[r2SCAN] orthorhombic InLaO₃: specific heat c at room temperature = 0.350 J/(g K)